Simulation summary

Within LDA, a neutral native Hg interstitial in AgHgF6 [P-1, #2] (32-atom cell, from the pure elements) (remark: doubtful: it includes the strain energy of another functional's geometry) is found to have a formation energy of -4.61 eV.
Within r2SCAN+SOC, a neutral native C interstitial in TaTi2C2Si [P-3m1, #164] (48-atom cell, from the pure elements) (remark: doubtful: it includes the strain energy of another functional's geometry) is found to have a formation energy of 0.54 eV.
Within r2SCAN, a neutral F vacancy in YGaF6 [Fm-3m] (32-atom cell, from the pure elements) is found to have a formation energy of 6.23 eV.
A neutral vacancy on the P sublattice in La3PSe2 [Immm, #71] (30-atom cell, from the pure elements) was studied in r2SCAN+SOC (remark: doubtful: it includes the strain energy of another functional's geometry), where its formation energy equals 4.49 eV.
A neutral vacancy on the S sublattice in Nb5S2 [P-1, #2] (28-atom cell, Nb-rich) was studied in PBEsol, where its formation energy equals 1.25 eV.
Within rMS-RPBEl, a neutral native Ta interstitial in TaMo3S7Te [P3m1, #156] (36-atom cell, from the pure elements) (remark: doubtful: it includes the strain energy of another functional's geometry) is found to have a formation energy of 1.96 eV.
Within r2SCAN, a neutral vacancy on the Ga sublattice in Hf6RhGa2 [P-62m, #189] (Ga-rich) is found to have a formation energy of 3.57 eV.
Within PET-OMat-S (machine-learned potential), a neutral vacancy on the Se sublattice (site 3 of 3) in Pt2Se3Te [P2/m, #10] (24-atom cell, from the pure elements) (remark: doubtful: it includes the strain energy of another functional's geometry) is found to have a formation energy of 1.77 eV.